formula  space group  case  functional  surface energy γ [J/m²]
(211) cubic ZrNi4Cu3O12 surface  Im-3, cubic  -  r²SCAN  1.5
(116) tetragonal Zn12Mg3GeTe16 surface  I-4m2, tetragonal  -  r²SCAN  0.4
HfVIr  Imma  (100) surface  r²SCAN  2.8
GaGeS3  P-31m  (10-13) surface  r²SCAN+rVV10  0.3
(01-12) dolomite CaMgC2O6 surface  -  -  r²SCAN  0.7
(110) cubic InPr3O surface  Pm-3m, cubic  terminated by half a plane of Pr over PrInO  r²SCAN  1.2
YF3  P-3c1  (0001) surface  r²SCAN  0.6
(103) defect chalcopyrite Ga2HgS4 surface  -  -  r²SCAN  0.5
(-111) triclinic SrMgMnP2O8 surface  P-1, triclinic  -  r²SCAN+U  0.7
(001) tetragonal MoSiO5 surface  P4/n, tetragonal  -  r²SCAN+U+rVV10  0.4
(0001) trigonal Ga4In2PtNi2 surface  P-3m1, trigonal  NM calculation  r²SCAN  0.7
(110) tetragonal La3Ge6N11 surface  P4bm, tetragonal  -  r²SCAN  1.8